DFT results

[rVV10] Ge2InGaTe5 (P3m1): cell volume = 267.3 Å³, number of formula units Z = 1
[MACE-MPA-0 (machine-learned potential)] CTi6 (P-31m): unit cell volume (Z = 1) = 108.5 Å³
[r²SCAN] Al3Re4 (P4/nmm): unit cell volume = 197.8 Å³, number of formula units Z = 2
[PBEsol] AlH6Sm (R-3m): unit cell volume (hexagonal axes, 24 atoms) = 203.7 Å³